DFT results

Calculations on C19H15N3O2 (P-1) with r²SCAN+rVV10 yield a mean electron effective mass of 4.90 electron masses.

Calculations on ordered GaP0.8Sb0.2 (#82) with DFT-PBEsol (remark: doubtful) yield a mean electron effective mass of 0.29 electron masses.

With r²SCAN+rVV10, we obtain for ordered Rb0.5K0.5AlBr4 (#148) a mean electron effective mass of 0.38 electron masses.

With r²SCAN+rVV10, we obtain for EuYbI4 (#10) a mean electron effective mass of 0.62 electron masses.

Calculations on Rb2ZnF6 (#225) with DFT (r2SCAN) yield a mean electron effective mass of 4.80 electron masses.

With r²SCAN+rVV10, we obtain for BaCeCuTeS2 (#63) a mean electron effective mass of 0.81 electron masses.

With r²SCAN+U+rVV10, we obtain for KMo2O2Cl7 (#15) a mean electron effective mass of 14.00 electron masses.

With DFT (r2SCAN), we obtain for Pb3Zn4S5Se2 (#160) a mean electron effective mass of 0.85 electron masses.